MnSiO₄ (#65); r²SCAN+U; total magnetic moment 0.00 μB/formula unit